At the r2SCAN level, Y$_2$Ni$_2$Sn (space group P4/mbm) shows a modulus of elasticity in shear of 37.3 GPa, a Young's modulus of 98.4 GPa, a Poisson's ratio ν of 0.32, a theoretical density of 6.95 g/cm3, a bulk modulus B of 91.5 GPa and an A^U of 0.43.
At the PBEsol level, HfTa5Mo6 (space group Immm) shows a modulus of elasticity in shear of 75 GPa and a Young's modulus of 202 GPa.
According to r2SCAN, Nb$_2$Ru (space group P-3m1) has a modulus of elasticity in shear of 94.6 GPa, a Young's modulus of 249 GPa, a Poisson's ratio ν of 0.32, a theoretical density of 9.71 g/cm3, a bulk modulus B of 228 GPa and an A^U of 0.64.
At the r2SCAN+rVV10 level, SnO (tin monoxide) (space group P31c) shows a modulus of elasticity in shear of 18 GPa and a Young's modulus of 44 GPa.